With r²SCAN+rVV10, we obtain for C$_{12}$H$_{12}$Br$_6$N$_6$Re (space group #2) an electrons per atom (filled shells, Re 5d) of 5.1, a band centre from the valence band top (filled shells, Re 5d) of -2.64 eV, an electrons per atom (filled shells, C 2p) of 2.6, a band centre from the valence band top (filled shells, C 2p) of -5.16 eV, an electrons per atom (filled shells, N 2p) of 2.6 and a band centre from the valence band top (filled shells, N 2p) of -6.36 eV.
With DFT-r2SCAN, we obtain for the Ca-Mg-Pd-Ga compound Ca$_2$MgPd$_2$Ga$_5$ (space group #127) an electrons per atom (filled shells, Pd 4d) of 9.3, a band centre from the Fermi level (filled shells, Pd 4d) of -3.58 eV, an electrons per atom (filled shells, Ga 4s) of 1.3, a band centre from the Fermi level (filled shells, Ga 4s) of -6.30 eV, an electrons per atom (filled shells, Ga 4p) of 2.5 and a band centre from the Fermi level (filled shells, Ga 4p) of -2.82 eV.
With r²SCAN+rVV10, we obtain for C$_3$H$_4$N$_2$OS (space group #14) an electrons per atom (filled shells, N 2p) of 3.8, a band centre from the valence band top (filled shells, N 2p) of -4.46 eV, an electrons per atom (filled shells, S 3p) of 3.9 and a band centre from the valence band top (filled shells, S 3p) of -2.42 eV.
With DFT-r2SCAN, we obtain for Ba2YF7 (space group C2/c) an electrons per atom (filled shells, Ba 5p) of 5.9, a band centre from the valence band top (filled shells, Ba 5p) of -8.69 eV, an electrons per atom (filled shells, Y 4d) of 0.9, a band centre from the valence band top (filled shells, Y 4d) of -2.15 eV, an electrons per atom (filled shells, F 2p) of 5.7 and a band centre from the valence band top (filled shells, F 2p) of -1.34 eV.
With DFT-r2SCAN, we obtain for δ′-NbN an electrons per atom (filled shells, Nb 4d) of 3.5, a band centre from the Fermi level (filled shells, Nb 4d) of -4.10 eV, an electrons per atom (filled shells, N 2p) of 4.1 and a band centre from the Fermi level (filled shells, N 2p) of -5.82 eV.
With r²SCAN+rVV10, we obtain for Ga$_2$RaGeSe$_6$ (space group #1) an electrons per atom (filled shells, Se 4p) of 4.6 and a band centre from the valence band top (filled shells, Se 4p) of -2.05 eV.
With r²SCAN+rVV10, we obtain for RhBa$_8$As$_3$I$_4$ (space group #166) an electrons per atom (filled shells, Ba 5p) of 6.0, a band centre from the valence band top (filled shells, Ba 5p) of -12.82 eV, an electrons per atom (filled shells, Rh 4d) of 9.2, a band centre from the valence band top (filled shells, Rh 4d) of -0.38 eV, an electrons per atom (filled shells, As 4s) of 1.8 and a band centre from the valence band top (filled shells, As 4s) of -8.26 eV.
Calculations on C$_{13}$H$_{15}$Cl$_2$NO (space group #4) with r²SCAN+rVV10 yield an electrons per atom (filled shells, C 2p) of 2.8, a band centre from the valence band top (filled shells, C 2p) of -4.43 eV, an electrons per atom (filled shells, H 1s) of 0.7, a band centre from the valence band top (filled shells, H 1s) of -5.28 eV, an electrons per atom (filled shells, O 2p) of 4.7 and a band centre from the valence band top (filled shells, O 2p) of -2.85 eV.
With r²SCAN+rVV10, we obtain for the rubidium magnesium chloride Rb$_2$MgCl$_4$ (space group #139) an electrons per atom (filled shells, Rb 4p) of 6.0, a band centre from the valence band top (filled shells, Rb 4p) of -8.42 eV, an electrons per atom (filled shells, Cl 3p) of 5.8 and a band centre from the valence band top (filled shells, Cl 3p) of -1.07 eV.
With DFT-r2SCAN, we obtain for the Y-Ir-Ga compound YIrGa$_4$ (space group #51) an electrons per atom (filled shells, Y 4d) of 2.1, a band centre from the Fermi level (filled shells, Y 4d) of -3.14 eV, an electrons per atom (filled shells, Ir 5d) of 8.0, a band centre from the Fermi level (filled shells, Ir 5d) of -3.91 eV, an electrons per atom (filled shells, Ga 4s) of 1.0 and a band centre from the Fermi level (filled shells, Ga 4s) of -7.32 eV.
With DFT-r2SCAN, we obtain for the calcium cerium protactinium phosphide Ca$_2$CePaP$_4$ (space group #10) an electrons per atom (filled shells, Ce 5d) of 2.1, an electrons per atom (filled shells, Ce 4f) of 1.2, a band centre from the Fermi level (filled shells, Ce 4f) of -0.38 eV, an electrons per atom (filled shells, Pa 6d) of 2.9, an electrons per atom (filled shells, Pa 5f) of 1.6 and a band centre from the Fermi level (filled shells, Pa 5f) of -1.79 eV.
Calculations on Cs3Ce3ThTe8 (space group R-3m) with r²SCAN+rVV10 yield an electrons per atom (filled shells, Th 5f) of 0.6, a band centre from the valence band top (filled shells, Th 5f) of -1.50 eV, an electrons per atom (filled shells, Te 5s) of 1.7, a band centre from the valence band top (filled shells, Te 5s) of -10.54 eV, an electrons per atom (filled shells, Te 5p) of 4.7 and a band centre from the valence band top (filled shells, Te 5p) of -2.04 eV.
Calculations on CrLa$_2$O$_2$Se$_2$ (space group #2) with DFT-r2SCAN yield an electrons per atom (filled shells, La 5d) of 1.3, a band centre from the valence band top (filled shells, La 5d) of -4.28 eV, an electrons per atom (filled shells, La 4f) of 0.2, a band centre from the valence band top (filled shells, La 4f) of -3.48 eV, an electrons per atom (filled shells, Cr 3d) of 4.5 and a band centre from the valence band top (filled shells, Cr 3d) of -1.74 eV.
With r²SCAN+rVV10, we obtain for SnPuOSe$_2$ (space group #129) an electrons per atom (filled shells, Sn 5p) of 1.5, a band centre from the Fermi level (filled shells, Sn 5p) of -3.75 eV, an electrons per atom (filled shells, O 2p) of 4.7, a band centre from the Fermi level (filled shells, O 2p) of -4.80 eV, an electrons per atom (filled shells, Se 4p) of 4.5 and a band centre from the Fermi level (filled shells, Se 4p) of -3.06 eV.
With DFT-r2SCAN, we obtain for the titanium vanadium silicide Ti$_2$V$_3$Si$_4$ (space group #14) an electrons per atom (filled shells, Ti 3d) of 3.0, a band centre from the Fermi level (filled shells, Ti 3d) of -2.27 eV, an electrons per atom (filled shells, V 3d) of 4.1, a band centre from the Fermi level (filled shells, V 3d) of -2.24 eV, an electrons per atom (filled shells, Si 3p) of 3.0 and a band centre from the Fermi level (filled shells, Si 3p) of -3.95 eV.
Calculations on LiPTeO$_5$ (space group #2) with DFT-r2SCAN yield an electrons per atom (filled shells, O 2p) of 5.0 and a band centre from the valence band top (filled shells, O 2p) of -3.15 eV.